With DFT-r2SCAN, we obtain for C49-TiSi2(131)/Si(111):Ir_Ti, interface site (sheet concentration of 0.65×10¹⁴ atoms/cm²) (remark: another sort of site lies lower; an idealized interface; this method failed its lab check) a segregation energy from bulk C49-TiSi2 of -2.53 eV and a ΔφBn, doped minus clean interface of -0.05 eV.
With DFT-HSE06, we obtain for tellurium replacing germanium at the interface between NiGe(010) and Ge(001) (sheet concentration of 1.55×10¹⁴ atoms/cm²) (remark: a lone dopant may differ; an idealized interface; the same calculation in r2SCAN failed its lab check) a segregation energy relative to bulk germanium of -1.36 eV, a dopant energy at the interface relative to that in bulk NiGe of -0.49 eV and a dopant energy difference (NiGe interior minus Ge interior) of -0.87 eV.
With DFT-r2SCAN, we obtain for carbon replacing silicon at the interface between IrSi(001) and Si(111) (sheet concentration of 1.3×10¹⁴ atoms/cm²) (remark: another sort of site lies lower; the contact is strongly strained; an idealized interface; this method failed its lab check) a segregation energy relative to bulk silicon of -0.59 eV, a dopant energy at the interface relative to that in bulk IrSi of -3.21 eV and a dopant energy difference (IrSi interior minus Si interior) of 2.62 eV.
With DFT-HSE06, we obtain for aluminum replacing silicon at the interface between NiSi(212) and Si(001) (sheet concentration of 1.69×10¹⁴ atoms/cm²) (remark: a nearly equal site gives another shift; the contact is strongly strained; an idealized interface; the same calculation in r2SCAN failed its lab check) a segregation energy relative to bulk silicon of -1.71 eV, a dopant energy at the interface relative to that in bulk NiSi of -0.20 eV and a dopant energy difference (NiSi interior minus Si interior) of -1.51 eV.